Computed values

Compound  Space group  Case  Functional  Remark  Result  experiment
ordered Ga0.25Al0.75P0.75Sb0.25  Amm2, orthorhombic  -  HSE  -  theoretical band gap 0.90 eV  -
CaPdO3  R-3, rhombohedral  -  r²SCAN  -  quadrupole coupling size (O) 8.15 MHz; highest NQR line (O) 2.33 MHz  -
Y3Ag  Immm  -  r²SCAN  -  nearest neighbours (Y–Ag) 3.03 Å  -
hcp Hf  -  -1% (10-10) biaxial strain  HSEsol  -  theoretical band gap 0.00 eV  unstrained Hf (hcp, P63/mmc): band gap 0 eV (a metal, no gap)
Sc5SiO5  C2/m  (010) surface, ending in Sc5SiO5 over Sc5SiO5  r²SCAN  -  work function 2.66 eV  -
In2TiO5  Pnma, orthorhombic  -  r²SCAN+rVV10  -  bulk modulus 158 GPa  -
Sc0.1Ga0.9TaO4  P2/c, monoclinic  random substitutional alloy  r²SCAN  -  mean nearest neighbour distances (Ga–O) 1.99 Å; mean nearest neighbour distances (Sc–O) 2.09 Å  -
CsYO2  P63/mmc, hexagonal  -  r²SCAN  -  distance to the next valence band 0.09 eV  -
A15 V3Au  -  substitutional cadmium on the vanadium site, 1 in every 24 substituted  r²SCAN+SOC  doubtful: it includes the strain energy of another functional's geometry  substitution energy 1.02 eV  -
RbCuThS3  Cmcm, orthorhombic  -  HSE  -  theoretical least direct gap 2.99 eV; theoretical band gap with spin-orbit coupling 2.99 eV; theoretical least direct gap with spin-orbit coupling 2.99 eV  -
Mg8Pd2Si  C2/m, monoclinic  -  r²SCAN  -  volume 19.2 Å³/atom  -
Cs2SrHg2I6  C2/m, monoclinic  -  r²SCAN+rVV10  -  energy above hull 71 meV/atom; cohesive energy 2.48 eV/atom; density 4.95 g/cm³; formation energy with spin-orbit coupling -1.224 eV/atom  -
CaAc2O4  I4/mmm, tetragonal  -  GGA-PBEsol  -  density 7.946 g/cm³; mean distance to the nearest neighbour 2.231 Å; lattice constant a 4.272 Å; lattice constant c 12.79 Å; mean distance from the Ca site to its 4 nearest neighbours 2.136 Å  -
EuRuGa  P4/nmm  -  r²SCAN  -  nearest neighbours (Ru–Ga) 2.50 Å; nearest neighbours (Eu–Ru) 3.03 Å  -
C13H14F2N6O2  P-1  -  r²SCAN+rVV10 shifted to the HSE06 gap  -  refractive index at 589 nm (at 57° from b) 1.54; refractive index at 589 nm (at 36° from a) 1.76; refractive index at 589 nm (at 25° from c) 1.80  -
Cs2VCl6  I4/mmm, tetragonal  -  r²SCAN+U+rVV10  -  site moments (V) 0.97 μB  -
YScN2  P4/mmm, tetragonal  hole transport  HSE06 with spin–orbit coupling  -  Seebeck coefficient at 300 K (doping 1e+18 per cm³) 478 μV/K; Seebeck coefficient at 300 K (doping 1e+19 per cm³) 286 μV/K; Seebeck coefficient at 300 K (doping 1e+20 per cm³) 131 μV/K; Seebeck coefficient at 300 K (doping 1e+21 per cm³) 39 μV/K  -
KH4C2PO6  P21, monoclinic  -  r²SCAN  -  powder d 0.10 pm/V; largest d with pump and harmonic polarised alike 0.15 pm/V; Miller ratio 0.045 pm/V  -
C2/m Gd3BiO3(20-1) on C2/c CaAl4O7(110)  -  -  r²SCAN+rVV10 with HSE06 band edges  4f levels left out  valence offset (film less substrate) 4.76 eV; conduction offset (film less substrate) -0.501 eV  -
GeNi3Si2  P4mm, tetragonal  -  GGA-PBEsol  -  Drude plasma energy (mean over directions) 4.938 eV; Drude plasma energy (in the basal plane) 5.081 eV; Drude plasma energy (along c) 4.640 eV; resistivity times mean free path, ρλ (mean over directions) 9.674 10⁻¹⁶ Ω m²; resistivity times mean free path, ρλ (in the basal plane) 8.953 10⁻¹⁶ Ω m²; resistivity times mean free path, ρλ (along c) 11.53 10⁻¹⁶ Ω m²  -
ZrCuGa5  P4/mmm  -  r²SCAN  -  volume 16.7 Å³/atom  -
CaAl2C2  P-3m1  at 8 GPa  GGA-PBEsol  -  lowest optical phonon at the zone centre (negative if imaginary) 225.0 cm⁻¹; mean lattice thermal conductivity at 300 K 37.77 W/(m K); lattice thermal conductivity across the c axis at 300 K 43.46 W/(m K); lattice thermal conductivity along the c axis at 300 K 26.41 W/(m K); mean lattice thermal conductivity at 300 K with a single isotope of each element 38.95 W/(m K)  -
BaCuPdF6  C2, monoclinic  -  r²SCAN  has imaginary modes  most imaginary phonon frequency -33 cm-1; highest phonon frequency 489 cm-1; highest longitudinal phonon frequency at gamma 489 cm-1  -
Cu3Co3Se8  R-3m  -  r²SCAN  -  plasma frequency 2.73 eV; rms Fermi velocity 3.23 ×10⁵ m/s; resistivity times mean free path 22.2 ×10⁻¹⁶ Ω m²; lowest plasma frequency 2.69 eV; highest plasma frequency 2.79 eV; resistivity times mean free path along best axis 22.1 ×10⁻¹⁶ Ω m²  -